{"formula": "AlNd2O3N", "sg": "I4mm, No. 107", "xc": "r²SCAN", "unit cell volume [Å³]": 172.8, "number of atoms in the cell": 14}
{"formula": "LuBa2RbSi2O8", "sg": "C2/c, No. 15", "xc": "r²SCAN", "unit cell volume [Å³]": 864.6, "number of formula units Z": 4}
{"formula": "Li2Na2OSe", "sg": "R3m, No. 160", "xc": "GGA-PBEsol", "unit cell volume (hexagonal axes) [Å³]": 297.6, "number of formula units Z": 3, "volume per atom [Å³]": 16.53}
{"formula": "TiIn2MnO6", "sg": "P-6m2, No. 187", "xc": "LDA", "unit cell volume (10 atoms) [Å³]": 113.6}
{"formula": "trimanganese silicide", "sg": "Pmmn, No. 59", "xc": "GGA-PBEsol", "remark": "doubtful", "unit cell volume [Å³]": 87.12, "number of formula units Z": 2}
{"formula": "Ga2NP", "sg": "P-6m2", "xc": "rev-vdW-DF2", "unit cell volume (4 atoms) [Å³]": 72.20}
{"formula": "AlAuHf", "sg": "P63/mmc, No. 194", "xc": "r²SCAN", "unit cell volume [Å³]": 107.0, "number of atoms in the cell": 6}
{"formula": "MgLa3Fe", "sg": "Pm-3m", "xc": "MACE-MPA-0 (machine-learned potential)", "unit cell volume (5 atoms) [Å³]": 155.6}
{"formula": "GaTaO2", "sg": "R-3m, No. 166", "xc": "GGA-PBEsol", "unit cell volume (hexagonal axes, 12 atoms) [Å³]": 153.0}
{"formula": "In3Rh5PdGd3", "sg": "Imm2, No. 44", "xc": "GGA-PBEsol", "unit cell volume (Z = 2) [Å³]": 432.3}
{"formula": "MoTiSi", "sg": "F-43m, No. 216", "xc": "LAK", "unit cell volume (Z = 4) [Å³]": 219.8}
{"formula": "ordered W0.75Mo0.25", "sg": "R-3m, No. 166", "xc": "PET-OMat-S (machine-learned potential)", "unit cell volume (hexagonal axes, 12 atoms) [Å³]": 192.9, "volume per atom [Å³]": 16.07}
{"formula": "NaSrP", "sg": "P-62m", "xc": "GGA-PBEsol", "unit cell volume [Å³]": 224.4, "number of atoms in the cell": 9, "volume per atom [Å³]": 24.94}
{"formula": "tantalum nitride", "sg": "P63/mmc, No. 194", "xc": "GGA-PBEsol", "unit cell volume (4 atoms) [Å³]": 42.39, "volume per atom [Å³]": 10.60}
{"formula": "RhVNb2", "sg": "P42/mmc, No. 131", "xc": "r²SCAN", "unit cell volume [Å³]": 128.1, "number of formula units Z": 2}
{"formula": "K3TlV2O8", "sg": "P-3m1", "xc": "r²SCAN", "unit cell volume (Z = 1) [Å³]": 223.3}
{"formula": "SnCdMgGeO6", "sg": "R3, No. 146", "xc": "SevenNet-l3i5 (machine-learned potential)", "unit cell volume (hexagonal axes) [Å³]": 350.6, "number of formula units Z": 3, "volume per atom [Å³]": 11.69}
{"formula": "SnRh3Sr2", "sg": "R-3m, No. 166", "xc": "r²SCAN", "unit cell volume (hexagonal axes) [Å³]": 370.3, "number of atoms in the cell": 18}
{"formula": "InAsS", "sg": "P21/m, No. 11", "xc": "PET-OMAD-S (machine-learned potential)", "unit cell volume [Å³]": 128.2, "number of atoms in the cell": 6, "volume per atom [Å³]": 21.37}
{"formula": "Cd2HgSSe2", "sg": "Cmc21", "xc": "r²SCAN", "unit cell volume (Z = 4) [Å³]": 671.3}
{"formula": "AlCoCr2", "sg": "F-43m, No. 216", "xc": "PW91", "remark": "doubtful", "unit cell volume (Z = 4) [Å³]": 188.5}
{"formula": "Co4Y3As4", "sg": "Immm, No. 71", "xc": "r²SCAN+rVV10", "unit cell volume (Z = 2) [Å³]": 364.0, "volume per atom [Å³]": 16.55}
{"formula": "thorium", "sg": "Im-3m, No. 229", "xc": "r²SCAN", "unit cell volume [Å³]": 64.64, "number of atoms in the cell": 2, "volume per atom [Å³]": 32.32}
{"formula": "ScIr2Ga", "sg": "Fm-3m", "xc": "HSE12", "unit cell volume (16 atoms) [Å³]": 237.5, "volume per atom [Å³]": 14.84}